First-principles data

| Compound | Space group | Case | Functional | Remark | Result |
|---|---|---|---|---|---|
| (100)-oriented Cs2AgCuBr6 surface | I4/mmm | 14.8 Å thick film | HISS+SOC | - | surface electron affinity 5.9 eV |
| Li2AgIn | F-43m | - | r2SCAN | - | interband ε2 (0.5 eV) 42; interband ε2 (0.75 eV) 30; interband ε2 (1 eV) 12; interband ε2 (1.25 eV) 5.6; interband ε2 (1.5 eV) 3.2; interband ε2 (2 eV) 1.4 |
| TaCo2Pd | Pmmn | - | PET-OMat-S (machine-learned potential) | - | lowest optical phonon at the zone centre (negative if imaginary) 90.91 cm⁻¹ |
| Sr2CoCuP2 | P-6m2 | - | PET-OMat-S (machine-learned potential) | - | elastic constant C44 37.74 GPa; Poisson's ratio (Hill average) 0.234; longitudinal speed of sound in a polycrystal 5.029 km/s; transverse speed of sound in a polycrystal 2.964 km/s; elastic Debye temperature 357.3 K |
| Ba2ZnO2Br2 | C2/m | at the lattice parameters of Sr2ZnO2Br2 | DD-RSH-CAM | - | calculated band gap 6.9 eV |
| Ca3AsBr3 | Pm-3m | electrons | HSE06+SOC | - | Seebeck coefficient at 300 K (doping 1e+18 per cm³) -512 μV/K; Seebeck coefficient at 300 K (doping 1e+19 per cm³) -316 μV/K; Seebeck coefficient at 300 K (doping 1e+20 per cm³) -138 μV/K; Seebeck coefficient at 300 K (doping 1e+21 per cm³) -39 μV/K |
| SnPtS2Te2 | Pm | neutral S self-interstitial, supercell size: 24 atoms | HSE06+D3(BJ) | - | calculated widest gap near the Fermi level 0.611 eV; calculated gap between filled and empty levels 0.611 eV |
| Sr2CeIrO6 | P21/c | - | r2SCAN | - | wavelength (dip in reflectance) 540 nm; reflectance (dip in reflectance) 13 % |
| SrMg2AuSn | I4mm | - | r2SCAN | - | unscreened plasma energy of free electrons 4.66 eV; least unscreened plasma energy over polarisations 3.93 eV; lowest plasmon 10.97 eV; sunlight absorbed by an opaque piece 44 %; daylight through a 10 nm film 22 %; width of hyperbolic range 0.00 eV |
| TiPtCuAl | F-43m | (110) surface, 6.5 Å film | optB88-vdW | - | density of states within about 0.2 eV of the Fermi level 0.764 states/eV per atom |
| Au(111) bonded to Ca-terminated CaSnO3(010) (orthorhombic perovskite structure) | - | - | r2SCAN+rVV10 | - | spacing 2.63 Å |
| SrSnGeO5 | C2/c | - | HSE06 | - | calculated least direct gap 4.51 eV |
| Ba6PtIn2O | Fm-3m | - | r2SCAN | - | absorption of a small sphere in water (400 to 700 nm) 24 μm²/μm³; absorption of a small sphere in water (700 to 1350 nm) 13 μm²/μm³ |
| altaite (lead telluride) | - | - | r2SCAN+SOC | The undoped crystal's own electrons and holes change the coefficient by 10 μV/K or more up to 10¹⁸ per cm³ at 300 K, up to 10¹⁹ at 600 K and up to 10²⁰ at 900 K, and the second set's often at heavier doping and lower temperature too. Those values hang on the gap, and on giving electrons and holes the same relaxation time. r2SCAN usually makes a gap too narrow. HSE06 gives these bands a gap of 0.19 eV | undoped Seebeck coefficient with scattering by density of states (300 K) -83 μV/K; undoped Seebeck coefficient with scattering by density of states (600 K) -87 μV/K; undoped Seebeck coefficient with scattering by density of states (900 K) -71 μV/K |
| VMo2W3 | P4/mmm | - | AM05 | - | density of states within about 0.2 eV of the Fermi level 0.479 states/eV per atom |
| Ag2Sn | I4/mmm | - | HISS+SOC | - | calculated band gap 0.0 eV |